PBE gives rhombohedral PbAl (R3̄m, no. 166) a volume of the unit cell (hexagonal axes) of 154.1 Å³, a number of atoms in the cell of 6 and a volume per atom of 25.69 Å³.
r2SCAN+rVV10 gives tetragonal potassium aluminium tetrafluoride (I4̄m2, no. 119) a volume of the unit cell (Z = 2) of 178.0 Å³.
PBEsol gives trigonal Cd₅MgS₆ (P3m1, no. 156) a volume of the unit cell of 293.3 Å³ and a number of formula units Z of 1.
r2SCAN50 predicts that rhombohedral Li₅NaO₆ (R32, no. 155) has a volume of the unit cell (hexagonal axes, 36 atoms) of 317.3 Å³ and a volume per atom of 8.815 Å³.
EAM (force field) predicts that rhombohedral NiPd₂CoFe₄ (R3m, no. 160) has a volume of the unit cell (hexagonal axes, 24 atoms) of 295.5 Å³.
HSE06 predicts that orthorhombic CuCo₂NbTi (Ama2, no. 40) has a volume of the unit cell of 536.3 Å³ and a number of formula units Z of 8.
HSE06 gives tetragonal Zn₂HgMgSe₄ (P4̄m2, no. 115) a volume of the unit cell (8 atoms) of 203.6 Å³.
rev-vdW-DF2 gives CsBiF4 (Pnma) a volume of the unit cell of 418.8 Å³ and a number of formula units Z of 4.
AM05 gives monoclinic ZrTi₂HfN₄ (P2/m, no. 10) a volume of the unit cell (8 atoms) of 84.00 Å³.
r2SCAN+D3(BJ) predicts that tetragonal AuH₄WNS₄ (I4̄, no. 82) has a volume of the unit cell (Z = 2) of 357.6 Å³.
r2SCAN predicts that Ca3La2Pt4 (P21/c) has a volume of the unit cell of 442.3 Å³ and a number of atoms in the cell of 18.
BEEF-vdW gives hexagonal InNi₂Y (P6₃/mmc, no. 194) a volume of the unit cell of 145.7 Å³ and a number of formula units Z of 2.
r2SCAN predicts that tetragonal ReMo₂W (P4/mmm, no. 123) has a volume of the unit cell (Z = 1) of 62.15 Å³.
r2SCAN gives La2Pd5Ga3 (P-4m2) a volume of the unit cell (10 atoms) of 194.5 Å³.
r2SCAN predicts that orthorhombic Co₆FeMn (Amm2, no. 38) has a volume of the unit cell of 181.6 Å³ and a number of formula units Z of 2.
PBEsol predicts that trigonal NaSbTe₂ (P3m1, no. 156) has a volume of the unit cell (Z = 1) of 152.7 Å³.
MACE-MPA-0 (machine-learned potential) gives orthorhombic Li₂MgP (Pnma, no. 62) a volume of the unit cell of 264.1 Å³ and a number of atoms in the cell of 16.
r2SCAN predicts that orthorhombic RhScSrS₄ (Pnma, no. 62) has a volume of the unit cell of 560.6 Å³ and a number of atoms in the cell of 28.
PET-OMat-S (machine-learned potential) gives AgCuAl2 (Fm-3m) a volume of the unit cell (Z = 4) of 239.4 Å³.
r2SCAN gives tetragonal TlS (I4/mcm) a volume of the unit cell of 427.7 Å³ and a number of atoms in the cell of 16.
r2SCAN gives monoclinic GaNa₅Ge₂ (P2₁/m, no. 11) a volume of the unit cell (16 atoms) of 418.4 Å³.
PBEsol predicts that triclinic Cu₂Fe₄Zr₃Hf (P1, no. 1) has a volume of the unit cell of 149.6 Å³ and a number of formula units Z of 1.
r2SCAN+rVV10 predicts that tetragonal barium hydride iodide (P4/nmm, no. 129) has a volume of the unit cell of 170.8 Å³ and a number of formula units Z of 2.
r2SCAN+U gives Mn2Fe6O11 (P1) a volume of the unit cell (19 atoms) of 205.6 Å³ and a volume per atom of 10.82 Å³.